First-principles data

- matlockite-type BaFBr [P4/nmm]: DFT-PBEsol static permittivity 9.0
- La₂MgIr₅B₂ [P4/mbm]: DFT (r2SCAN) resistivity times mean free path along worst axis 24.4 ×10⁻¹⁶ Ω m²
- CaAl₂Se₂S₂ [Fddd]: DFT (r2SCAN) net moment 0.00 μB/atom
- In₃Ga₂P₅ [I4̄m2]: DFT-PBEsol volume 23.2 Å³/atom
- Ti₂RhIrAs₂ [Pm], carbon at the arsenic position, site 1b at 0.12 0.5 0.88, in the growth that favours it most: r2SCAN with HSE06 band edges (remark: further charges may be stable) formation energy with Fermi level in mid gap 4.23 eV
- MgAl₂Te₄ [R3̄m]: rev-vdW-DF2 lowest optical phonon at the zone centre (negative if imaginary) 28.81 cm⁻¹
- Ce₂Mg₁₇Ru₄ [I4̄2m]: DFT (r2SCAN) theoretical band gap 0.00 eV
- CsNpVCl₆ [P312]: r2SCAN+U+rVV10 energy above hull 100 meV/atom, density 3.43 g/cm³, formation energy with spin-orbit coupling -2.061 eV/atom
- L10 NiPt (201) [P4/mmm]: DFT (r2SCAN) surface energy 2.01 J/m2
- TaNiPt [C2/m], at 3 GPa: MS2 (remark: doubtful: the average over energy may be far from the value at the Fermi level itself, and can even change the other way) density of states within about 0.4 eV of the Fermi level 0.461 states/eV per atom
- LiMn₃CrO₈ [R3m]: r2SCAN+U mean electron mass 1.20 m_e
- Ba₃Sr₂In₂ [R3̄m]: DFT (r2SCAN) magnetisation 0.007 T, spin polarisation at Fermi level 51 %
- sodium hydrogen phosphoramidate [P6₃], interstitial nitrogen: r2SCAN with HSE06 band edges zero phonon line (hole capture at charge -1) 3.67 eV, relaxation energy (hole capture at charge -1) 2.14 eV, mean phonon energy (hole capture at charge -1) 83 meV, lower bound on the Huang Rhys factor (hole capture at charge -1) 25.9, classical barrier to nonradiative capture (hole capture at charge -1) 0.27 eV, emission peak if radiative (hole capture at charge -1) 1.53 eV
- ScTiZn₂ [P4/mmm]: DFT (r2SCAN) magnon bandwidth 174 meV
- Ag₂S₃ [Fdd2]: r2SCAN+rVV10 energy above hull 113 meV/atom, cohesive energy 3.10 eV/atom, density 4.64 g/cm³
- RhSbS₄ [C2/m]: r2SCAN+rVV10 vibrational free energy (50 K) 45 meV/atom, vibrational free energy (100 K) 43 meV/atom, vibrational free energy (200 K) 30 meV/atom, vibrational free energy (298 K) 9 meV/atom, vibrational free energy (600 K) -98 meV/atom, vibrational free energy (1000 K) -298 meV/atom
- Hf₃GeC₂ (0001) [P6₃/mmc]: DFT (r2SCAN) surface energy 2.36 J/m2
- Cs₅AuO₂Se [P4/mmm]: DFT (LDA) elastic constant C33 62.14 GPa, elastic constant C44 5.45 GPa, Poisson's ratio (Hill average) 0.346, longitudinal speed of sound in a polycrystal 2.699 km/s, transverse speed of sound in a polycrystal 1.310 km/s, elastic Debye temperature 135.1 K
- AgVP₂S₆ [P2/c]: r2SCAN+rVV10 energy of formation -0.53 eV/atom
- BaCa₂Sb₂ [P3̄m1], hole carriers: r2SCAN + spin-orbit coupling (remark: The undoped crystal's own electrons and holes change the coefficient by 10 μV/K or more up to 10¹⁸ per cm³ at 900 K, and the second set's often at heavier doping and lower temperature too. Those values hang on the gap, and on giving electrons and holes the same relaxation time. r2SCAN usually makes a gap too narrow. HSE06 gives these bands a gap of 1.62 eV) Seebeck coefficient at 300 K (doping 1e+18 per cm³) 508 μV/K, Seebeck coefficient at 300 K (doping 1e+19 per cm³) 314 μV/K, Seebeck coefficient at 300 K (doping 1e+20 per cm³) 153 μV/K, Seebeck coefficient at 300 K (doping 1e+21 per cm³) 77 μV/K
- Nb₂CSb [R3̄m]: DFT-PBEsol energy of formation -0.47 eV/atom
- hafnium tungstate [C2/c]: hybrid DFT (HSE06) net moment 0.00 μB/atom
- Ca₅Ge₃O₁₁ [P1̄], interstitial oxygen: r2SCAN with HSE06 band edges unpaired electrons (charge +1) 1, unpaired electrons (charge 0) 0.00, unpaired electrons (charge -1) 1, unpaired electrons (charge -2) 0.00
- Ce7TcBr12 [R-3]: r2SCAN+U field gradient Vzz (Tc) -0.16 ×10²¹ V/m², field gradient's asymmetry (Tc) 0.23, quadrupole coupling size (Tc) 0.488 MHz, highest NQR line (Tc) 0.081 MHz